First-principles data

According to r²SCAN, the interface between Pt3Zn and Ga2AsP(110) has an interfacial energy of 0.09 J m⁻². At the r²SCAN level, sodium arsenide (P6_3/mmc, hexagonal) shows an effective mass of electrons of 0.11 m_0. At the r²SCAN level, half-Heusler ZrRuSb shows a N(E_F) with SOC of 1.33 per eV per atom. According to G0W0@r²SCAN, CaZn2As2 (P-3m1, trigonal) has a calculated E_g (G0W0) of 1.44 eV. At the r²SCAN level, ZrGeSb (P4/nmm) (remark: metallic, and in good metals electrons carry most of the heat) shows an electronic thermal conductivity from the Wiedemann–Franz law at 300 K of 32 W m⁻¹ K⁻¹, a bulk/shear modulus ratio of 1.34, a longitudinal elastic wave velocity (v_l) of 5.31 km/s, a transverse wave speed c_T of 3.25 km/s, a Debye sound velocity v_D of 3.59 km/s, a Debye temperature T_D of 386 K and a glass limit of κ_lat of 0.86 W m⁻¹ K⁻¹. According to r²SCAN, LaIr2GeSi (I4mm, tetragonal) has an intrinsic resistivity at 300 K of 17.3 μΩ·cm. At the r²SCAN and HSE06 level, PtAuF6 (P-1, triclinic) shows a max. polar LO freq. of 643 cm-1. According to r²SCAN, Pd2PtZn (P4/mmm, tetragonal) has an average interband contribution to Im(ε) in the 800–2500 nm range of 35.